Calculated properties

r2SCAN meta-GGA gives Y2PdSi3 [Fmmm] an unscreened free-electron (Drude) plasma energy of 3.33 eV, a lowest unscreened intraband plasma energy over electric-field directions of 3.19 eV, a position of the lowest plasmon resonance of 15.54 eV, a solar absorptance α_s (opaque) of 52 %, a daylight transmission at 10 nm thickness of 26 % and an energy width ΔE of the hyperbolic window of 0.00 eV. Stillinger-Weber (force field) gives ordered CdS0.8Se0.2 [#160] (under 8 GPa pressure) a volume per atom of 22.6 Å3/atom. r2SCAN meta-GGA gives In3LaNi [#62] a free-carrier plasma frequency of 3.25 eV, a Fermi velocity v_F (rms) of 4.62 ×10⁵ m/s, a resistivity–mean free path product (ρλ) of 22.5 ×10⁻¹⁶ Ω m², a minimum plasma frequency of 2.02 eV, an ω_p,max of 4.54 eV and a best-axis ρλ of 11.6 ×10⁻¹⁶ Ω m². r2SCAN meta-GGA gives a CMn3Zn(110) slab [#221] (top layer 2 Mn, then MnZnC) a vacuum work function of 3.92 eV. r2SCAN meta-GGA gives Hf4MoC3N2 [R-3m] a n(Hf 5d) per atom summed over filled states of 2.5, an E_F-referenced center of mass of the occupied Hf 5d partial DOS of -4.60 eV, a n(Mo 4d) per atom summed over filled states of 4.6, an E_F-referenced center of mass of the occupied Mo 4d partial DOS of -4.04 eV, a n(C 2p) per atom summed over filled states of 3.3 and an E_F-referenced center of mass of the occupied C 2p partial DOS of -4.35 eV. r2SCAN with HSE06 band edges gives Au_{Al} in aluminum nitride (in the growth environment that most promotes this defect) a formation energy E_f of the defect with charge +3 for a Fermi level at the top of the valence band of 5.30 eV, a formation energy E_f of the defect with charge +2 for a Fermi level at the top of the valence band of 4.70 eV, a formation energy E_f of the defect with charge +1 for a Fermi level at the top of the valence band of 5.02 eV, a formation energy E_f of the defect with charge 0 for a Fermi level at the top of the valence band of 6.46 eV, a formation energy E_f of the defect with charge -1 for a Fermi level at the top of the valence band of 8.68 eV and a formation energy E_f of the defect with charge -2 for a Fermi level at the top of the valence band of 11.67 eV. r2SCAN with HSE06 band edges gives Au_{i} in C-type yttrium(III) oxide (remark: further charges may be stable) a (3+/4+) CTL above the VBM of 0.30 eV, a (3+/4+) CTL below the CBM of 5.35 eV, a (2+/3+) CTL above the VBM of 1.20 eV and a (2+/3+) CTL below the CBM of 4.45 eV. r2SCAN meta-GGA predicts that O6ScSnSr2 [#225] has a reflectance dip wavelength of 730 nm and a reflectance R(λ_dip) of 1 %. r2SCAN meta-GGA gives CaIn3La5 [#189] a calcium 3d density of states at the Fermi energy per eV per calcium atom of 0.10, a lanthanum 5d density of states at the Fermi energy per eV per lanthanum atom of 0.41, a lanthanum 4f density of states at the Fermi energy per eV per lanthanum atom of 0.046, an indium 5s density of states at the Fermi energy per eV per indium atom of 0.007 and an indium 5p density of states at the Fermi energy per eV per indium atom of 0.22. HSEsol predicts that Sr3Ga2O6 [R3c] has a calculated band gap of 4.69 eV. r2SCAN+U predicts that Rb2VO3 [Cmcm] has a T_MFA of 118 K and a θ_CW of 118 K. r2SCAN meta-GGA predicts that zirconium oxide [#125] has a shortest Zr–O distance of 2.05 Å.